Ga15.1In11.7Hf11O62.2 glass by r²SCAN+rVV10 (remark: a learned potential made the glass) → harmonic cV at 100 K 0.156 J/g·K, harmonic cV at 150 K 0.228 J/g·K, harmonic cV at 200 K 0.283 J/g·K, harmonic cV at 250 K 0.325 J/g·K, harmonic cV at 300 K 0.356 J/g·K, harmonic cV at 400 K 0.395 J/g·K
Mg4IrPdGe2 (space group P-6m2) by r2SCAN → shear modulus μ 59.0 GPa, modulus of elasticity in tension 147 GPa, lateral contraction ratio ν 0.25, ρ 6.42 g/cm3, K 93.5 GPa, elastic anisotropy index Aᵁ 0.29
orthorhombic Ba7Cu24SnO32 (space group No. 42) by r²SCAN+U → magnetic moment per atom 0.0 μB per atom
Sc6CuTeSe (space group P-62m) by PET-OMat-S (machine-learned potential) → formation energy from the elements -0.7 eV per atom
monoclinic K6Ti2O7 (100) (space group No. 14) by r2SCAN → surface energy γ 0.4 J/m^2
trigonal Na2UF6 (10-10) (space group No. 147), top layer half a layer of Na, then 2 F by r²SCAN+U → surface energy γ 0.5 J/m^2
trigonal BaOsTeO6 (space group No. 149) by r2SCAN → energy offset ΔE to the next same-spin valence band 0.70 eV
K4HgAs2 (space group R-3m) by r²SCAN+rVV10 shifted to the HSE06 gap → theoretical onset energy in excess of the band gap Eg 0.66 eV, energy at which direct absorption first reaches 10 per micrometre 2.46 eV, α_direct at λ = 589 nm 1.1 per μm, limiting efficiency of a 0.5-micrometre-thick solar cell based on the direct absorption spectrum 16.8 %
La2Ir4GeSb3 (space group P-4m2) by r2SCAN → reflectance at 450 nm 43 %, reflectance at 550 nm 41 %, reflectance at 633 nm 44 %, reflectance at 650 nm 45 %
orthorhombic Ag2Cu2F5 (space group No. 74) by r²SCAN+U → maximum integrated spin magnetization within an atomic sphere 0.80 μB, mean spin splitting ⟨ΔEs⟩ of the filled bands (topmost 1 eV) 0.003 eV, avg. spin splitting (CBM to CBM + 1 eV) 0.006 eV, stabilization energy of the best altermagnetic state over the best competing magnetic state -0.1 meV per magnetic atom
KLi2(OH)3 (space group P21/m) by r²SCAN+rVV10 → volume 9 Å³ per atom
rhombohedral Ba2AlNbS6 (space group No. 166) by r2SCAN → principal EFG component Vzz at the Nb site -0.90 ×10²¹ V/m², asymmetry parameter of the electric field gradient at Nb 0.00, Nb quadrupolar coupling constant CQ (absolute value) 6.98 MHz, highest Nb NQR frequency 1.16 MHz
BP (110)–TiB interface by r2SCAN → interfacial energy 0.64 J/m^2
triclinic C10H12O2S4W (space group No. 2) by r²SCAN+rVV10 → atomization energy per atom with SOC 4.73 eV per atom
zirconium-silicon glass (68 at.% Zr and 32 at.% Si) by r2SCAN (remark: a learned potential made the glass) → mass density 5.851 g/cm3, mean coordination number ⟨r⟩ 11.88, mean nearest-neighbour bond distance 3.061 Å, energy of formation ΔEf -0.523 eV per atom
monoclinic V2W6Al (space group No. 12) by r2SCAN → volume 15 Å³ per atom
tetragonal terbium tetraboride (TbB4) (space group No. 127) by r2SCAN → ħω_p (intraband, unscreened) 3.32 eV, lowest principal unscreened plasma frequency 2.87 eV, first (lowest) plasmon energy 2.32 eV, above-plasmon transparency window width 0.00 eV, total solar absorptance of an opaque surface 50 %, fraction of daylight transmitted by a 10-nm-thick film 51 %
YbBiBr6 (space group R3) by r²SCAN+rVV10 → Yb–Br nearest-neighbor distance 2.77 Å, Bi–Br nearest-neighbor distance 2.86 Å
Co2Cu (space group P-3m1) by r2SCAN → ε2 at 0.5 eV excluding the intraband (Drude) term 32, ε2 at 0.75 eV excluding the intraband (Drude) term 24, ε2 at 1 eV excluding the intraband (Drude) term 34, ε2 at 1.25 eV excluding the intraband (Drude) term 35, ε2 at 1.5 eV excluding the intraband (Drude) term 30, ε2 at 2 eV excluding the intraband (Drude) term 18
MgMn2Au9 (space group P4/mmm) by r2SCAN → Au–Au nearest-neighbor distance 2.89 Å, Mn–Au nearest-neighbor distance 2.89 Å, Mg–Au nearest-neighbor distance 2.90 Å
hexagonal BaHfSi3O9 (0001) (space group No. 188), top layer half a layer of BaHf, then 3 O by r2SCAN → offset of occupied surface levels above the VB edge 0.71 eV, depth of empty surface states below the conduction band minimum 3.90 eV, mean in-plane tensile surface stress -2.2 N/m
monoclinic molybdenum dibromide dioxide (MoO2Br2) (space group No. 9) by HSE06 + spin-orbit coupling → intrinsic electrical conductivity in the most conductive direction divided by the relaxation time at 900 K 8.3e-05 ×10¹⁸ per Ω m s, second-largest principal value of intrinsic σ/τ at 900 K 2.7e-05 ×10¹⁸ per Ω m s, undoped electrical conductivity over relaxation time along the third principal axis at 900 K 2e-05 ×10¹⁸ per Ω m s
tetragonal ordered TiTa2.5Nb0.5 (space group No. 139) by r2SCAN → (ρλ)_max (worst transport axis) 6.38 ×10⁻¹⁶ Ω m²
orthorhombic V2FeB2 (space group No. 71) by r2SCAN → stiffness matrix element C44 164 GPa, stiffness matrix element C55 232 GPa, stiffness matrix element C66 245 GPa
C9H12N6O5 (space group P-1) by r²SCAN+rVV10 shifted to the HSE06 gap → energy at which direct absorption first reaches 1 per micrometre 3.42 eV, theoretical onset energy in excess of the band gap Eg 0.09 eV, energy at which direct absorption first reaches 10 per micrometre 4.09 eV, α_direct at λ = 589 nm 0.00 per μm, limiting efficiency of a 0.5-micrometre-thick solar cell based on the direct absorption spectrum 0.5 %
rhombohedral La2TeF4 (space group No. 166) by HSE06 → theoretical Eg^dir 3.22 eV, theoretical Eg^SOC 2.94 eV, theoretical Eg^dir (with SOC) 2.94 eV
MgGa2Se4 (space group I-4), at 600 K by r²SCAN+rVV10 → median mean free path (MFP) of heat-conducting phonons 38 nm, median group velocity of heat-carrying phonons 2.1 km/s, median phonon scattering time for heat-carrying modes 16 ps
CuCrF6 (space group R-3) by r²SCAN+U → electron effective mass m* 9.30 m_e
monoclinic K8O3Br2 (space group No. 12) by r²SCAN+rVV10 → theoretical Eg^dir 1.23 eV
cubic MgRu2Sn (space group No. 225) by r2SCAN → formation energy from the elements -0.1 eV per atom
hexagonal SmCuAl (space group No. 189) by r2SCAN → ħω_p (intraband, unscreened) 3.04 eV, lowest principal unscreened plasma frequency 2.65 eV, first (lowest) plasmon energy 13.98 eV, total solar absorptance of an opaque surface 43 %, fraction of daylight transmitted by a 10-nm-thick film 22 %, spectral width of the indefinite-permittivity range 0.00 eV
tetragonal Sc2RhAu (space group No. 123) by r2SCAN → 3d-projected local density of states at the Fermi level per eV per scandium atom 0.55, 4d-projected local density of states at the Fermi level per eV per rhodium atom 0.49, 5d-projected local density of states at the Fermi level per eV per gold atom 0.095